With r2SCAN meta-GGA, we obtain for Rh7Ir2 [P-31m, #162] an energy above hull (E_hull) of 3 meV/atom, an atomization energy per atom of 5.83 eV atom⁻¹, an electronic density of states at the Fermi level N(E_F) of 1.09 per eV per atom, a bare linear specific-heat coefficient γ_b of 23.13 mJ/(mol K²), a calculated density of 14.75 g cm⁻³ and a heat of formation with spin-orbit effects included of -0.024 eV atom⁻¹.
With r2SCAN meta-GGA, we obtain for Sc3Cu2In3 [P-62m, #189] an energy above hull (E_hull) of 22 meV/atom, an atomization energy per atom of 3.82 eV atom⁻¹, an electronic density of states at the Fermi level N(E_F) of 0.51 per eV per atom, a bare linear specific-heat coefficient γ_b of 9.60 mJ/(mol K²) and a calculated density of 6.39 g cm⁻³.
With r2SCAN meta-GGA, we obtain for Mg2Cu2Al3 [C2/m] an energy above hull (E_hull) of 28 meV/atom, an atomization energy per atom of 3.31 eV atom⁻¹, an electronic density of states at the Fermi level N(E_F) of 0.25 per eV per atom, a bare linear specific-heat coefficient γ_b of 4.20 mJ/(mol K²) and a calculated density of 3.75 g cm⁻³.
With r2SCAN meta-GGA, we obtain for Sc3Mg2Al [P-3m1, #164] an energy above hull (E_hull) of 12 meV/atom, an atomization energy per atom of 3.38 eV atom⁻¹, an electronic density of states at the Fermi level N(E_F) of 0.86 per eV per atom, a bare linear specific-heat coefficient γ_b of 12.18 mJ/(mol K²) and a calculated density of 2.69 g cm⁻³.